Computed values

Formula  Symmetry  Theory  Cell volume [Å³]  Number of formula units Z
AgBaSi₆  P4/mmm  PBEsol  152.6  1